MgTi$_2$CoIr$_2$Al$_2$ in P$\bar{4}$m2 by r²SCAN -> principal EFG component V$_{zz}$ at the Al site 0.05 ×10²¹ V/m², Al quadrupolar coupling magnitude 0.192 MHz, frequency of the uppermost Al NQR line 0.054 MHz
Mn3Ir in P63/mmc by r²SCAN -> modulus of rigidity 56 GPa
BaLaSc$_6$Au$_8$Ge$_8$ in P3 by r²SCAN -> density 9.15 g/cm^3, energy above the convex hull of competing phases 46 meV atom⁻¹, crystal binding energy relative to isolated atoms 4.45 eV/atom, density of states at the Fermi energy 0.12 per eV per atom
Cr$_4$V$_2$O$_9$ in P$\bar{3}$c1 by r2SCAN+U -> mean Bader basin volume V$_{Bader}$ of Cr 7.7 Å³, mean Bader basin volume V$_{Bader}$ of V 7.8 Å³, mean Bader basin volume V$_{Bader}$ of O 11.3 Å³
MgCr3Am4O12 in P-1 by r2SCAN+U -> Fermi-level density of states 0.30 per eV per atom
Ba$_3$Al$_5$ in P6$_3$/mmc, (0001) surface plane, outermost layer half a layer of Ba, subsurface Al by r²SCAN -> directionally averaged tensile surface stress 0.3 N/m
SrMgGa in C2/m by r²SCAN -> Mg quadrupolar coupling magnitude 3.90 MHz, frequency of the uppermost Mg NQR line 1.05 MHz, principal EFG component V$_{zz}$ at the Ga site -2.43 ×10²¹ V/m², quadrupole asymmetry parameter for gallium 0.65, Ga quadrupolar coupling magnitude 10.1 MHz, frequency of the uppermost Ga NQR line 5.38 MHz
Ti$_2$HfSn in Cmcm, in the Ti$_2$TaSn lattice by PBEsol -> theoretical energy band gap 0.00 eV
ZnInON in Pmc2$_1$ by r²SCAN -> single-crystal elastic constant C11 216 GPa, single-crystal elastic constant C12 105 GPa, single-crystal elastic constant C13 102 GPa, single-crystal elastic constant C22 182 GPa, single-crystal elastic constant C23 91.3 GPa, single-crystal elastic constant C33 219 GPa
KSnAs in P6$_3$mc by r2SCAN+SOC (remark: The undoped crystal's own electrons and holes change the coefficient by 10 μV/K or more up to 10¹⁸ per cm³ at 900 K, and the second set's often at heavier doping and lower temperature too. Those values hang on the gap, and on giving electrons and holes the same relaxation time. r2SCAN usually makes a gap too narrow. HSE06 gives these bands a gap of 0.87 eV) -> undoped thermopower S at 600 K with relaxation time inversely proportional to the DOS -575 μV/K, undoped thermopower S at 900 K with relaxation time inversely proportional to the DOS -361 μV/K
Ag3UBr2F6 in No. 12 by r2SCAN+U -> energy above the convex hull 28 meV atom⁻¹, density 5.66 g/cm^3
C$_{15}$H$_{17}$NO$_5$S$_2$ in P2$_1$ by HSE06 -> theoretical energy band gap 3.20 eV
monoclinic Nb$_2$O$_5$(001) contacted by fluorite-type DyH$_2$(111) by r2SCAN+rVV10 with HSE06 band edges (remark: this method failed a lab check: a barrier's change between two metals on one substrate; 4f levels left out) -> barrier height Φ$_{Bn}$ 0.301 eV, barrier height Φ$_{Bp}$ 3.81 eV
K$_3$AsS$_4$ in Pnma, (001) surface plane, outermost layer half a layer of S, subsurface 2 K, KS, 2 S, As, As, 2 S, KS, 2 K and 2 S, from the bulk band edges by HSE06 -> surface IP 5.18 eV
AlSe in P$\bar{6}$m2 by r2SCAN+rVV10 -> energy above the convex hull 11 meV atom⁻¹, crystal binding energy relative to isolated atoms 4.04 eV/atom, density 3.52 g/cm^3
Cu$_2$BeSiSe$_4$ in I$\bar{4}$2m by r²SCAN -> Fröhlich polaron coupling constant for holes 0.336, h⁺ polaron binding energy 16 meV, polaron-renormalized hole effective mass 0.64 m₀, average LO phonon energy 48 meV